La4GeSi3 [Cm] / DFT-r2SCAN / convex hull distance ΔE_hull 10 meV per atom / cohesive energy per atom 5.04 eV per atom / crystal density 5.67 g/cm^3
hexagonal YGa2 (10-11)/orthorhombic BiNbO4 (010) / r²SCAN+rVV10 (remark: this method failed a lab check: work of separation) / work of separation W_sep 2.39 J/m²
CaIrSn [P4/nmm], at 4.5 GPa / DFT-r2SCAN / unit-cell edge length a 4.356 Å / unit cell dimension c 6.923 Å / crystal density 8.873 g/cm^3 / mean nearest-neighbor separation 2.795 Å / shortest Sn nearest-neighbour distance 2.664 Å / first-shell Sn bond distance (max.) 2.664 Å
LiGaSi2O6 (110) surface [C2/c], O-terminated, with GaO beneath / DFT-r2SCAN / occupied surface-state level above the bulk VBM 0.47 eV / lowest empty surface level below the bottom of the conduction band 0.16 eV / half the trace of the surface stress tensor (tensile positive) 2.7 N/m
Rb3Np2ZrSe6 [C2/m] / r²SCAN+rVV10 / n(Rb 4p) per atom summed over filled states 6.0 / mean energy of the filled rubidium 4p states measured from the Fermi level -12.54 eV / n(Np 6d) per atom summed over filled states 2.0 / n(Np 5f) per atom summed over filled states 4.2 / mean energy of the filled neptunium 5f states measured from the Fermi level -1.19 eV / n(Zr 4d) per atom summed over filled states 2.7
Na3Sr(BO3)2 [P-3m1] / DFT-r2SCAN / avg. Bader charge (Na) 0.89 e / avg. Bader charge (Sr) 1.65 e / avg. Bader charge (B) 2.40 e / avg. Bader charge (O) -1.52 e
Zr2Pd2AlBi [I-42d] / DFT-r2SCAN / elastic shear modulus 55.6 GPa / modulus of elasticity in tension 144 GPa / Poisson's ratio ν 0.30 / crystal density 8.23 g/cm^3 / bulk modulus 120 GPa / universal anisotropy index (5G_V/GR + KV/KR − 6) 0.09
Y6IrI10 (001) surface [P-1], I-terminated, with I and I beneath / r²SCAN+rVV10 / Δz of surface I (positive away from the slab center) -0.03 Å
Bi2In4S9 [P-3c1], V_Bi / DFT-HSE06 / transition level ε(−/3−) measured from the VBM 0.98 eV / transition level ε(−/3−) measured down from the CBM 0.97 eV
PtGeSe4 [C2/m], at T = 600 K / r²SCAN+rVV10 / median vg of heat-carrying phonons along the κ_max direction 2.0 km s⁻¹ / median lifetime of heat-carrying phonons along the direction of highest thermal conductivity 12 ps
Mn2B2C10O11Br2 [C2/c] / r²SCAN+rVV10 / convex hull distance ΔE_hull 537 meV per atom / cohesive energy per atom 5.64 eV per atom / crystal density 2.31 g/cm^3
SrZnO2 (strontium zinc oxide) [Pna21] / DFT-r2SCAN (remark: signs depend on the cell's orientation) / lattice-mediated part of the Pockels coefficient r33 -2.06 pm/V / lattice-mediated part of the Pockels coefficient r13 0.81 pm/V / lattice-mediated part of the Pockels coefficient r51 0.47 pm/V / lattice-mediated part of the Pockels coefficient r23 0.41 pm/V / lattice-mediated part of the Pockels coefficient r42 0.38 pm/V